Calculated properties

compound	symmetry	method	result	expt.
SrAg4P2	R-3m	r2SCAN meta-GGA	shear modulus of elasticity 23.7 GPa; elastic modulus (E) 64.1 GPa; Poisson's ratio 0.35; density ρ 6.94 g/cm^3; bulk modulus (K) 70.9 GPa; universal anisotropy 3.2	-
hexagonal Ba5Re3O15Br	P6_3cm	r2SCAN meta-GGA	shear modulus of elasticity 24.7 GPa; elastic modulus (E) 65.0 GPa; Poisson's ratio 0.31; density ρ 6.32 g/cm^3; bulk modulus (K) 58.4 GPa; universal anisotropy 0.02	-
trigonal Sr2CaF6	P-3m1	r2SCAN+rVV10	shear modulus of elasticity 37 GPa; elastic modulus (E) 97 GPa	-
orthorhombic La4GeTe3	Cmmm	r2SCAN+rVV10	shear modulus of elasticity 31.9 GPa; elastic modulus (E) 81.1 GPa; Poisson's ratio 0.27; density ρ 6.33 g/cm^3; bulk modulus (K) 59.2 GPa; universal anisotropy 2.1	-
monoclinic SnSb3Te6	Cm	r2SCAN+rVV10	shear modulus of elasticity 15.1 GPa; elastic modulus (E) 39.1 GPa; Poisson's ratio 0.30; density ρ 6.39 g/cm^3; bulk modulus (K) 30.3 GPa; universal anisotropy 1.0	-
tetragonal K2NiH5	P4/mmm	r2SCAN meta-GGA	shear modulus of elasticity 10 GPa; elastic modulus (E) 25 GPa	-
triclinic OsW2Te4	P1	r2SCAN+rVV10	shear modulus of elasticity 29 GPa; elastic modulus (E) 72 GPa	-
tetragonal VCoPd6	P4/mmm	r2SCAN meta-GGA	shear modulus of elasticity 64.3 GPa; elastic modulus (E) 173 GPa; Poisson's ratio 0.34; density ρ 10.8 g/cm^3; bulk modulus (K) 183 GPa; universal anisotropy 1.3	-
tetragonal CdTl2GePo4	I-42m	r2SCAN+rVV10	shear modulus of elasticity 12.1 GPa; elastic modulus (E) 31.6 GPa; Poisson's ratio 0.30; density ρ 8.92 g/cm^3; bulk modulus (K) 26.3 GPa; universal anisotropy 0.54	-
I	Immm	r2SCAN+rVV10	shear modulus of elasticity 12.0 GPa; elastic modulus (E) 30.2 GPa; Poisson's ratio 0.26; density ρ 5.24 g/cm^3; bulk modulus (K) 12.7 GPa; universal anisotropy 7.6	I (Cmce): bulk modulus 7.7 GPa (298 K); I (orthorhombic, Cmce): density 4.95 g/cm³ (293 K, X-ray diffraction)
Li10Mg3Zn7N10	Pmn21	r2SCAN meta-GGA	shear modulus of elasticity 93 GPa; elastic modulus (E) 221 GPa	-
monoclinic Zn2As2O7	C2/m	r2SCAN meta-GGA	shear modulus of elasticity 23 GPa; elastic modulus (E) 66 GPa	-